Simulation summary

Formula, Symmetry, Theory, Remark, Result
Gd3BiO3, C2/m, r2SCAN+rVV10, -, total magnetic moment 0.00 μB per formula unit
MgCuZn2O4, Pm, GGA-PBEsol, another spin order may be lower, total spin moment 0.95 μB/formula unit
UIrS4, P2/m, r2SCAN+rVV10, -, magnetic moment per formula unit 0.00 μB
PtB, "P-6m2, no. 187", GGA-PBE, -, magnetic moment 0.00 μB/formula unit
Be2CeC2, "Fddd, no. 70", GGA-PBE, -, net moment per formula unit 0.11 μB
OsCrO4, "Cmmm, no. 65", r2SCAN+U, -, net magnetic moment 0.00 μB/formula unit
VRuAl2O6, "R3, no. 146", r2SCAN+U, -, magnetic moment 0.00 μB per formula unit
CeAsSe, "Pnma, no. 62", r²SCAN, -, total magnetic moment 0.97 μB per formula unit
Bi30Sn2In32O, "Pm, no. 6", r2SCAN+rVV10, -, magnetic moment 0.00 μB per formula unit
Ir3Sc5, "P4/ncc, no. 130", r²SCAN, -, net magnetic moment 0.00 μB/formula unit
CsCuZn2Se3, P2221, HSE, -, magnetic moment 0.00 μB/formula unit
Al2CoNb, "P4/mmm, no. 123", GGA-PBEsol, doubtful, total spin moment 0.44 μB per formula unit
CuAg3Si2Te6, "P-1, no. 2", r2SCAN+rVV10, -, net moment per formula unit 0.00 μB
ReTi3Se8, "P-3m1, no. 164", BEEF-vdW, another spin order may be lower, magnetic moment 0.79 μB/formula unit
Ba4Sb4Se11, "Pnnm, no. 58", r2SCAN+rVV10, -, total magnetization per formula unit 0.00 Bohr magnetons
BeSnP2, Pna21, r2SCAN+rVV10, -, total spin moment 0.00 μB per formula unit
rock-salt AlN, -, r2SCAN+rVV10, -, magnetic moment 0.00 μB per formula unit
Mn4Ni7Zn, P4mm, r²SCAN, -, magnetic moment 10.61 μB per formula unit
V2Cu2O6Te, "C2/m, no. 12", PBE+U, another spin order may be lower, total spin moment per formula unit 4.00 μB
V2Ga5, P4/mbm, r2SCAN+rVV10, -, total magnetic moment 0.00 μB per formula unit
La3SrSbSe4, "C2/m, no. 12", r²SCAN, -, total magnetic moment 0.00 μB/formula unit
GaIrMnNb, "F-43m, no. 216", r²SCAN, -, net magnetic moment 0.00 μB per formula unit
NiWO4, P2/c, optB88-vdW, in its own antiferromagnetic order, total magnetization per formula unit 0.00 Bohr magnetons
PtNa2C2, "P-3m1, no. 164", GGA-PBE, -, total magnetization per formula unit 0.00 Bohr magnetons
TiNiF6, "R-3, no. 148", r2SCAN+U, -, total spin moment 0.00 μB/formula unit
MnRhNiSn, F-43m, r²SCAN, -, total magnetic moment per formula unit 4.86 μB
CaFe5O22P5, "P-1, no. 2", r2SCAN+U, -, total spin moment 0.00 μB per formula unit
Zn2CuHoO4, "P-3m1, no. 164", r²SCAN, 4f moments left out, total magnetic moment per formula unit 0.00 μB
famatinite (Cu3SbS4), -, r²SCAN, -, magnetic moment 0.00 μB/formula unit
Ru2V2Ti2ZrHf, "P-4m2, no. 115", MS-PBEl, -, magnetic moment 0.00 μB/formula unit
Zn4La3Ge4, "Immm, no. 71", r²SCAN, -, magnetic moment 0.00 μB per formula unit
NiCo, "P-6m2, no. 187", BEEF-vdW, -, magnetic moment 2.34 μB per formula unit